Crystal & Symmetry & Method & Remark & Result \\
\hline
Zn$_{3}$CdSb$_{8}$O$_{16}$ & P222 & r2SCAN meta-GGA & - & volume of the unit cell (28 atoms) 451.6 Å³; volume per atom 16.13 Å³ \\
La$_{2}$SiP & Cmcm & r2SCAN meta-GGA & - & volume of the conventional unit cell 437.6 Å³; number of formula units Z 4 \\
NiCuSn8 & C222 & r2SCAN meta-GGA & - & unit cell volume 467.1 Å³; number of formula units Z 2 \\
Nb5Pt3 & Cmmm & PET-MAD-S 1.6 (machine-learned potential) & doubtful: it relaxed to a cell whose proportions differ from the given one's by over 8% & volume of the unit cell (16 atoms) 269.8 Å³; volume per atom 16.86 Å³ \\
HfSSe & Pm & r²SCAN+rVV10 & - & conventional cell volume 285.2 Å³; number of formula units Z 4; volume per atom 23.77 Å³ \\
Co$_{3}$MnB$_{4}$ & Pm & r2SCAN meta-GGA & - & cell volume 62.56 Å³; number of formula units Z 1 \\
InAuPdNi & F$\bar{4}$3m & r2SCAN meta-GGA & - & unit-cell volume (16 atoms) 250.1 Å³; volume per atom 15.63 Å³ \\
PtIrO$_{4}$ & Cmmm & DFT (PBE) & - & volume of the conventional unit cell (12 atoms) 133.7 Å³ \\
Cu2GeO3 & Cm & HSE06 hybrid DFT & - & volume of the conventional unit cell 278.5 Å³; number of atoms in the cell 24 \\
PbCaGe & Cmcm & r2SCAN meta-GGA & - & volume of the unit cell 329.8 Å³; number of formula units Z 4 \\
arsenic triselenide & Pnma & HSE06+D3 & - & unit cell volume 493.1 Å³; number of atoms in the cell 20 \\
In$_{8}$Ge$_{3}$ & C2/m & PET-OMAD-S (machine-learned potential) & doubtful: it relaxed to a cell whose proportions differ from the given one's by over 8% & conventional cell volume (22 atoms) 518.6 Å³ \\
Mn$_{2}$Al$_{3}$Si$_{3}$O$_{14}$H$_{3}$ & P2$_{1}$/m & r²SCANh & - & cell volume (50 atoms) 451.5 Å³ \\
Al$_{3}$Pd$_{12}$Ni & P4/mmm & r2SCAN meta-GGA & - & volume of the conventional unit cell (16 atoms) 229.9 Å³ \\
KHg$_{2}$SO$_{3}$Cl$_{3}$ & Cmc2$_{1}$ & r²SCAN+rVV10 & - & volume of the unit cell 843.6 Å³; number of atoms in the cell 40 \\
VMoS2 & P-3m1 & DFT (PBE) & - & volume of the unit cell (Z = 1) 55.85 Å³ \\
La4AgPdSn8 & Cm & r2SCAN meta-GGA & - & unit cell volume (28 atoms) 777.2 Å³; volume per atom 27.76 Å³ \\
Zn$_{2}$Cd$_{2}$S$_{3}$Se & Pm & MACE-MPA-0 (machine-learned potential) & - & cell volume 191.8 Å³; number of formula units Z 1; volume per atom 23.98 Å³ \\
P$_{5}$N$_{4}$Cl$_{11}$ & P1 & r²SCAN+D4 & - & conventional cell volume (Z = 1) 499.2 Å³ \\
PbMg$_{3}$Se & R$\bar{3}$m & r²SCAN+rVV10 & - & volume of the unit cell (hexagonal axes, 15 atoms) 387.9 Å³ \\
beta-cristobalite silica & I$\bar{4}$2d & PET-OMAD-S (machine-learned potential) & - & cell volume 183.3 Å³; number of formula units Z 4 \\
Ga$_{3}$AlS$_{4}$Te$_{2}$ & Cm & MS1 & - & unit cell volume 529.3 Å³; number of formula units Z 2; volume per atom 26.46 Å³ \\
LiGaCl4 & I-4 & HSE06 hybrid DFT & - & unit cell volume 352.4 Å³; number of atoms in the cell 12 \\
germanium disulfide & R$\bar{3}$m & r²SCAN+rVV10 & - & cell volume (hexagonal axes) 1755 Å³; number of atoms in the cell 72 \\